Simulation summary

Task: estimate the DFT (r2SCAN) result for CuMnVS₄ (space group Imma).
Answer: unit cell volume 480.2 Å³, number of atoms in the cell 28 and volume per atom 17.15 Å³

Task: estimate the DFT (r2SCAN) result for Mg₃CaO₄ (space group Pmmm).
Answer: cell volume V 84.06 Å³, number of atoms in the cell 8 and volume per atom 10.51 Å³